r²SCAN run on FeAlSi2 in No. 63, isolated In solute atom finished: solution energy of In relative to its pure element = 1.27 eV, indium solution energy E_sol at saturation = 1.27 eV, In-induced volume change per dopant atom = 7.5 Å^3